Simulation summary

Crystal	Symmetry	Functional	Remark	Result
lanthanum hafnium oxide pyrochlore	-	r2SCAN	-	unit cell volume (88 atoms) 1248 Å³
LiMoF4	No. 14	r2SCAN+U+rVV10	-	unit cell volume (Z = 2) 141.0 Å³
In4GaN5	No. 44	PBEsol	-	cell volume V 291.8 Å³; number of formula units Z 2; volume per atom 14.59 Å³
NbWMoS6	No. 8	optB88-vdW	-	cell volume V 337.9 Å³; number of formula units Z 2; volume per atom 18.77 Å³
Sr2NiNbO6	I4/mmm	r2SCAN	-	conventional cell volume (40 atoms) 486.8 Å³; volume per atom 12.17 Å³
rock-salt cadmium telluride	No. 225	optB88-vdW	-	unit cell volume (Z = 4) 229.6 Å³; volume per atom 28.70 Å³
L12 ScGa3	No. 221	r2SCAN	-	unit cell volume (Z = 1) 67.67 Å³
Ti3AlN	No. 221	r2SCAN	-	unit cell volume (Z = 1) 69.50 Å³
Pb4S3Te	Fmmm	r2SCAN	-	cell volume 1835 Å³; number of formula units Z 8
Hf2SiGeO8	No. 115	MACE-MPA-0+D3(BJ) (machine-learned potential)	-	cell volume V 291.6 Å³; number of formula units Z 1
GaAl5As6	C222	PBEsol	-	conventional cell volume 549.4 Å³; number of atoms in the cell 24
NdYZn2As2O2	No. 160	r2SCAN	-	volume of the unit cell (hexagonal axes, 24 atoms) 434.2 Å³
lead(IV) oxide (PbO2)	No. 58	HSE06	-	conventional cell volume 83.13 Å³; number of formula units Z 2
carbon oxysulfide (COS)	No. 160	LDA+SOC	-	cell volume (hexagonal axes, 9 atoms) 160.4 Å³
HfAuZn2	F-43m	SevenNet-l3i5 (machine-learned potential)	-	cell volume V (16 atoms) 271.5 Å³; volume per atom 16.97 Å³
ordered In0.5Ga0.5S0.25Se0.75	No. 8	PET-OMat-S+D3(BJ) (machine-learned potential)	-	unit cell volume 417.3 Å³; number of atoms in the cell 16; volume per atom 26.08 Å³
LuGa3O6	R-3m	r2SCAN	-	volume of the unit cell (hexagonal axes, Z = 3) 331.5 Å³; volume per atom 11.05 Å³
Sn2Pb3Se2Te3	No. 166	r2SCAN	-	cell volume (hexagonal axes) 949.2 Å³; number of formula units Z 3; volume per atom 31.64 Å³
half-Heusler ZrPdGe	F-43m	PBEsol	-	unit cell volume 226.0 Å³; number of formula units Z 4
AgIr2Sn2	P-3m1	MACE-MPA-0 (machine-learned potential)	-	cell volume 97.19 Å³; number of atoms in the cell 5
Au2SiSb	No. 160	MACE-MPA-0 (machine-learned potential)	-	volume of the unit cell (hexagonal axes, 12 atoms) 253.6 Å³; volume per atom 21.13 Å³
HfZn2Sn	P4/mmm	r2SCAN	-	volume of the conventional unit cell (Z = 1) 71.16 Å³
Sr2La2CoTe2O12	No. 148	PBEsol	doubtful: two programs disagree under PBEsol	cell volume (hexagonal axes, 57 atoms) 735.6 Å³
In3AlN4	Cm	PBE	-	cell volume V 232.3 Å³; number of formula units Z 2